Computed values

We ran GGA-PBEsol on Cd2SnSiAs4 (I-4) and found that its cell volume is 413.2 Å³ and its number of formula units Z is 2.
We ran r²SCAN+D3(BJ) on Li2RhO2F (P-3m1) and found that its cell volume (6 atoms) is 53.57 Å³ and its volume per atom is 8.928 Å³.
When Zr2AgIn (Cmmm) is calculated with r²SCAN+rVV10, the cell volume is 164.4 Å³ and the number of atoms in the cell is 8.
We ran r²SCAN on Zr4Nb4Si8Sb4Se3S (P4mm) and found that its cell volume is 439.0 Å³, its number of atoms in the cell is 24 and its volume per atom is 18.29 Å³.
When Mo2NbCN2 (Pm) is calculated with GGA-PBEsol, the cell volume (Z = 1) is 65.31 Å³.
When D022 TaAl3 (I4/mmm) is calculated with EAM (force field), the cell volume (8 atoms) is 134.7 Å³.
We ran DFT-LDA on Ir and found that its cell volume (4 atoms) is 55.44 Å³.
We ran r²SCANh on inverse spinel Fe2TiO4 (Imma) and found that its cell volume is 306.0 Å³ and its number of atoms in the cell is 28.
We ran GGA-PBE on PtPdSi2 (Pmc2_1) and found that its cell volume (8 atoms) is 121.7 Å³.
When Rh2CoAl4 (R-3m) is calculated with HSE, the cell volume (hexagonal axes, 21 atoms) is 293.5 Å³ and the volume per atom is 13.97 Å³.
We ran PET-MAD-S 1.6 (machine-learned potential) on ZrTiZn (I4mm) and found that its cell volume is 109.6 Å³, its number of formula units Z is 2 and its volume per atom is 18.27 Å³.
When CdV4O11 (C2/m) is calculated with r²SCAN, the cell volume (32 atoms) is 369.3 Å³.